Simulation summary

We ran revTPSS on anatase-type ZrO2 and found that its cell volume V (12 atoms) is 174.2 Å³.

When AmZnSbO (P4/nmm) is calculated with r²SCAN, the cell volume V (8 atoms) is 166.6 Å³.

We ran r²SCAN on SrAg2S2 (P-3m1) and found that its cell volume V is 111.5 Å³, its number of formula units Z is 1 and its volume per atom is 22.31 Å³.

When CdZn4O5 (I-4) is calculated with MACE-MPA-0 (machine-learned potential), the cell volume V is 264.1 Å³, the number of formula units Z is 2 and the volume per atom is 13.20 Å³.

When HfNb3N4 (Pmm2) is calculated with MACE-MPA-0 (machine-learned potential), the cell volume V is 87.96 Å³ and the number of atoms in the cell is 8.

When Zn2Ga2Te3Cl4 (P1) is calculated with r²SCAN+rVV10, the cell volume V is 319.6 Å³ and the number of atoms in the cell is 11.

When RbAuTe (P63/mmc) is calculated with PET-OMAD-S (machine-learned potential), the cell volume V (Z = 2) is 198.2 Å³.

We ran r²SCAN on B4AlP3As2 (Imm2) and found that its cell volume V (Z = 2) is 281.6 Å³ and its volume per atom is 14.08 Å³.